{"compound": "BaAg4Sn6", "space_group": "P-6m2, #187", "method": "r2SCAN meta-GGA", "cell volume [Å³]": 276.8, "number of atoms in the cell": 11}
{"compound": "CoRh3Fe2Ga2", "space_group": "Fmmm", "method": "HSE06 hybrid DFT", "cell volume [Å³]": 424.3, "number of atoms in the cell": 32, "volume per atom [Å³]": 13.26}
{"compound": "wurtzite InN", "method": "DFT (PBEsol)", "cell volume [Å³]": 62.00, "number of atoms in the cell": 4}
{"compound": "Mg3La4Sn", "space_group": "R-3m, #166", "method": "r2SCAN meta-GGA", "cell volume (hexagonal axes, 24 atoms) [Å³]": 748.9}
{"compound": "LiCuAl2", "space_group": "Fm-3m, #225", "method": "DFT (PBEsol)", "cell volume (Z = 4) [Å³]": 214.7}
{"compound": "Mg7Al22O40", "space_group": "C2", "method": "r2SCAN meta-GGA", "cell volume [Å³]": 1307, "number of formula units Z": 2, "volume per atom [Å³]": 9.470}
{"compound": "SrMo2O7", "space_group": "Pa-3", "method": "r2SCAN meta-GGA", "cell volume (40 atoms) [Å³]": 996.0}
{"compound": "NbVGa6", "space_group": "C2/m, #12", "method": "MACE-MPA-0 (machine-learned potential)", "cell volume (Z = 2) [Å³]": 244.7}